- Na-Pb-Bi compound NaPbBi [Cmmm, no. 65]: r²SCAN+rVV10 volume of the conventional unit cell (Z = 4) 345.7 Å³
- Ga3AlP4 [Amm2]: PET-OMat-S (machine-learned potential) cell volume V 333.9 Å³, number of formula units Z 2, volume per atom 20.87 Å³
- gallium antimonide: PBE+D3 volume of the conventional unit cell 235.0 Å³, number of formula units Z 4, volume per atom 29.38 Å³
- rock-salt MgS [Fm-3m]: DFT-PBEsol volume of the unit cell 139.1 Å³, number of atoms in the cell 8
- lithium formate monohydrate (LiCH3O3): r²SCAN+rVV10 conventional cell volume (Z = 4) 293.1 Å³
- vacancy-ordered double perovskite cesium hexachlorostannate: DFT-PBEsol cell volume V 1107 Å³, number of formula units Z 4
- Ti-Ni-Al compound TiNiAl2 [P3m1, no. 156]: DFT-PBE conventional cell volume (Z = 1) 58.94 Å³
- Co-Pt-Pd compound CoPt2Pd [P4/mmm, no. 123]: WC volume of the conventional unit cell 56.04 Å³, number of formula units Z 1, volume per atom 14.01 Å³
- Hf-Ag-Sn compound HfAgSn [P6_3mc, no. 186]: DFT-PBEsol unit cell volume 118.5 Å³, number of atoms in the cell 6, volume per atom 19.75 Å³
- Ca-Pt-In compound Ca2Pt3In [R-3m, no. 166]: DFT-r2SCAN unit cell volume (hexagonal axes) 358.6 Å³, number of formula units Z 3
- BaCo2P4 [I4/mmm]: DFT-r2SCAN unit cell volume 241.2 Å³, number of formula units Z 2
- DyCo2BC [I4mm, no. 107]: DFT-r2SCAN unit-cell volume 114.2 Å³, number of atoms in the cell 10